First-principles data

Al4Cu2W2Nb (C2/m, monoclinic) was studied in r2SCAN, where its unit cell volume equals 262.7 Å³ and its number of atoms in the cell equals 18.

Na2K4PSb (P-6m2, hexagonal) was studied in PBEsol, where its conventional cell volume equals 266.0 Å³ and its number of formula units Z equals 1.

InPd4Ni (Cmmm, orthorhombic) was studied in HSE06, where its unit-cell volume (12 atoms) equals 183.0 Å³ and its volume per atom equals 15.25 Å³.

Within PET-OMat-S (machine-learned potential), AlPt8 (I4/mmm, tetragonal) is found to have a unit cell volume (Z = 2) of 276.3 Å³.

Mo3Ta (Cmcm, orthorhombic) was studied in EAM (force field), where its cell volume (Z = 4) equals 257.9 Å³.

HfTiSi4 (Amm2) was studied in PW91, where its unit cell volume equals 186.8 Å³ and its number of formula units Z equals 2.

Within PBEsol, CrRh (Pmma) is found to have a unit cell volume (4 atoms) of 49.82 Å³.

Within PET-OMat-S (machine-learned potential), PtGeSi (P-62m) is found to have a unit cell volume (Z = 3) of 152.6 Å³ and a volume per atom of 16.96 Å³.